Calculated properties

| Crystal | Space group | Theory | Remark | Result |
|---|---|---|---|---|
| ilmenite-type zinc metagermanate | R$\bar{3}$ | PBE | - | volume of the conventional unit cell (hexagonal axes) 309.4 Å³; number of atoms in the cell 30; volume per atom 10.31 Å³ |
| InAlPAs | I4$_1$md | PBEsol+D3 | - | unit cell volume 308.1 Å³; number of formula units Z 4; volume per atom 19.26 Å³ |
| Sr$_2$SnHfO$_6$ | Fm$\bar{3}$m | PBE | - | unit cell volume 560.5 Å³; number of formula units Z 4; volume per atom 14.01 Å³ |
| hexagonal potassium hexafluorosilicate | P6$_3$mc | HSE06 | - | conventional cell volume (Z = 2) 261.7 Å³ |
| WNb | P2$_1$/m | HSEsol | - | unit cell volume 65.20 Å³; number of formula units Z 2 |
| CaIrSi3 | I4mm | AM05 | - | conventional cell volume 170.4 Å³; number of atoms in the cell 10 |
| CaZnGeS4 | I-4 | HSE06 | - | unit cell volume 314.6 Å³; number of atoms in the cell 14 |
| Ba2InAsO6 | Fm-3m | r2SCAN | - | conventional cell volume 526.6 Å³; number of formula units Z 4 |
| MgCd$_2$Te$_3$ | P3m1 | PET-OMat-S (machine-learned potential) | - | unit cell volume (12 atoms) 428.8 Å³ |
| In$_3$(PO$_4$)$_2$ | I$\bar{4}$3d | r2SCAN | - | unit cell volume (Z = 8) 1392 Å³ |
| Ca$_{12}$Fe$_4$GaAl$_3$Zr$_8$Si$_4$O$_{48}$ | C2 | r2SCAN+U | - | unit cell volume (160 atoms) 1981 Å³ |
| MgTiCu4 | Cmmm | r2SCAN+SOC | - | unit cell volume (12 atoms) 159.2 Å³; volume per atom 13.27 Å³ |
| MgPtSbO$_6$ | P$\bar{3}$1c | r2SCAN | - | unit cell volume 204.1 Å³; number of atoms in the cell 18 |
| TiCo$_2$Al | P4/mmm | HSE12 | - | cell volume V 47.60 Å³; number of atoms in the cell 4; volume per atom 11.90 Å³ |
| Y$_3$Mn$_2$Se$_2$ | R$\bar{3}$m | LDA | - | unit cell volume (hexagonal axes, 21 atoms) 418.9 Å³; volume per atom 19.95 Å³ |
| La11Rh4In9 | Cmmm | r2SCAN | - | volume of the unit cell (Z = 2) 1336 Å³ |
| FeSbSe | P2$_1$/c | MACE-MPA-0 (machine-learned potential) | - | unit cell volume 216.1 Å³; number of formula units Z 4; volume per atom 18.01 Å³ |
| barium ruthenate | P6$_3$mc | r2SCAN | - | cell volume (10 atoms) 145.5 Å³ |
| BaTeSe2 | P-421m | r2SCAN+rVV10 | - | unit-cell volume 236.5 Å³; number of formula units Z 2 |
| Ti$_2$PdCu | P4/mmm | MACE-MPA-0 (machine-learned potential) | doubtful: it relaxed to a cell whose proportions differ from the given one's by over 8% | cell volume V (4 atoms) 60.71 Å³ |
| PrBi$_2$O$_4$Cl | P4/mmm | r2SCAN+rVV10 | - | unit cell volume 139.0 Å³; number of formula units Z 1; volume per atom 17.38 Å³ |
| W$_2$Mn$_3$Si | P6$_3$/mmc | r2SCAN | - | volume of the unit cell 152.3 Å³; number of formula units Z 2; volume per atom 12.69 Å³ |
| dicobalt germanide | P$\bar{6}$2m | HSE06 | doubtful: the cell isn't fully relaxed | unit cell volume (Z = 3) 117.0 Å³ |
| Al$_2$CuAgO$_4$ | P$\bar{6}$m2 | r2SCAN | - | cell volume 83.62 Å³; number of formula units Z 1 |